First-principles data

compound  space group  method  result
Ti3AlN  Pm-3m  r²SCAN  volume of the unit cell (5 atoms) 69.50 Å³
As2 Bi4 Se3  P-3m1  r²SCAN  volume of the unit cell 259.9 Å³; number of atoms in the cell 9
Al15 As1 Be1 Hf7 O40  P1  r²SCAN0  volume of the unit cell (Z = 1) 695.0 Å³; volume per atom 10.86 Å³
Cr$_{2}$GeC (chromium germanium carbide)  R-3m  r²SCAN  volume of the unit cell (hexagonal axes, 12 atoms) 145.0 Å³; volume per atom 12.08 Å³
orthorhombic nickel germanide  Pnma  WC  volume of the unit cell (8 atoms) 105.7 Å³; volume per atom 13.22 Å³
anti-Ruddlesden-Popper Ca$_{4}$Sb$_{2}$O  I4/mmm  GGA-PBEsol  volume of the unit cell 348.8 Å³; number of atoms in the cell 14
Ta2MoCN2  Amm2  PET-OMat-S (machine-learned potential)  volume of the unit cell (12 atoms) 137.4 Å³; volume per atom 11.45 Å³
Br2 I1 Li1  C2/m  AM05  volume of the unit cell 260.2 Å³; number of formula units Z 2
Ni$_{3}$P (trinickel phosphide)  R3  r²SCAN  volume of the unit cell (hexagonal axes) 516.0 Å³; number of formula units Z 12
H2 Se1 Si1  P4/mmm  SCAN  volume of the unit cell 53.75 Å³; number of atoms in the cell 4
Cs3 F5 Ge1  Pm  r²SCAN  volume of the unit cell 219.2 Å³; number of atoms in the cell 9
C2 Si1 Ti1  R3m  PET-OMAD-S (machine-learned potential)  volume of the unit cell (hexagonal axes, Z = 3) 139.7 Å³